Simulation summary

## Fe2OF2 in C2/c
r2SCAN+U shifted to the HSE06 gap results
direct absorption onset at α = 1 μm⁻¹: 3.90 eV
calculated absorption onset relative to the band gap: 1.17 eV
direct absorption onset at α = 10 μm⁻¹: 5.21 eV
coefficient of direct absorption for 589 nm light: 0.00 per μm
η_max of an ideal 0.5 μm thick solar cell (direct transitions only): 0.8 %

## barium lead iodide BaPbI4 in #12
r2SCAN+rVV10 shifted to the HSE06 gap results
direct absorption onset at α = 1 μm⁻¹: 3.56 eV
calculated absorption onset relative to the band gap: 0.20 eV
direct absorption onset at α = 10 μm⁻¹: 4.09 eV
coefficient of direct absorption for 589 nm light: 0.00 per μm
η_max of an ideal 0.5 μm thick solar cell (direct transitions only): 0.9 %

## LaScO2Se in #63
r2SCAN shifted to the HSE06 gap results
direct absorption onset at α = 1 μm⁻¹: 3.19 eV
calculated absorption onset relative to the band gap: 0.12 eV
direct absorption onset at α = 10 μm⁻¹: 3.37 eV
coefficient of direct absorption for 589 nm light: 0.00 per μm
η_max of an ideal 0.5 μm thick solar cell (direct transitions only): 2.7 %

## TlPuF4 in P4/mmm
r2SCAN shifted to the HSE06 gap results
direct absorption onset at α = 1 μm⁻¹: 3.35 eV
calculated absorption onset relative to the band gap: 0.62 eV
direct absorption onset at α = 10 μm⁻¹: 6.17 eV
coefficient of direct absorption for 589 nm light: 0.00 per μm
η_max of an ideal 0.5 μm thick solar cell (direct transitions only): 2.2 %

## Fr2MnF4 in I4/mmm
r2SCAN+U shifted to the HSE06 gap results
direct absorption onset at α = 1 μm⁻¹: 6.30 eV
calculated absorption onset relative to the band gap: 1.76 eV
direct absorption onset at α = 10 μm⁻¹: 7.62 eV
coefficient of direct absorption for 589 nm light: 0.00 per μm
η_max of an ideal 0.5 μm thick solar cell (direct transitions only): 0.0 %

## NaAgAs2O6 in #15
r2SCAN shifted to the HSE06 gap results
direct absorption onset at α = 1 μm⁻¹: 3.58 eV
calculated absorption onset relative to the band gap: 0.60 eV
direct absorption onset at α = 10 μm⁻¹: 5.35 eV
coefficient of direct absorption for 589 nm light: 0.00 per μm
η_max of an ideal 0.5 μm thick solar cell (direct transitions only): 1.3 %

## C15H13Br2MnN3 in #2
r2SCAN+rVV10 shifted to the HSE06 gap results
direct absorption onset at α = 1 μm⁻¹: 3.22 eV
calculated absorption onset relative to the band gap: 0.16 eV
direct absorption onset at α = 10 μm⁻¹: 4.35 eV
coefficient of direct absorption for 589 nm light: 0.00 per μm
η_max of an ideal 0.5 μm thick solar cell (direct transitions only): 1.2 %

## RbGe3NbO9 in P-6c2
r2SCAN shifted to the HSE06 gap results
direct absorption onset at α = 1 μm⁻¹: 5.25 eV
calculated absorption onset relative to the band gap: 0.13 eV
direct absorption onset at α = 10 μm⁻¹: 5.46 eV
coefficient of direct absorption for 589 nm light: 0.00 per μm
η_max of an ideal 0.5 μm thick solar cell (direct transitions only): 0.0 %